Computed values

- Zn$_7$Cu$_5$Sr (Imm2): r2SCAN energy above the hull (EAH) 50 meV atom⁻¹, cohesive energy 2.55 eV per atom, DOS at E$_F$ 0.37 per eV per atom, γ$_{band}$ 11.2 mJ/(mol K²), D$_{calc}$ 7.50 g/cc
- Ni$_8$Sc (I4/mmm): r2SCAN energy above the hull (EAH) 64 meV atom⁻¹, cohesive energy 4.70 eV per atom, DOS at E$_F$ 0.82 per eV per atom, γ$_{band}$ 17.46 mJ/(mol K²), D$_{calc}$ 8.34 g/cc
- AuTi$_5$Sb$_3$ (P6$_3$/mcm): r2SCAN energy above the hull (EAH) 0.0 meV atom⁻¹, cohesive energy 4.40 eV per atom, DOS at E$_F$ 0.43 per eV per atom, γ$_{band}$ 9.18 mJ/(mol K²), D$_{calc}$ 8.07 g/cc, SOC-corrected formation energy -0.572 eV per atom
- SrCu3Se3 (P63/m): r2SCAN energy above the hull (EAH) 79 meV atom⁻¹, cohesive energy 3.75 eV per atom, DOS at E$_F$ 0.54 per eV per atom, γ$_{band}$ 8.96 mJ/(mol K²), D$_{calc}$ 5.33 g/cc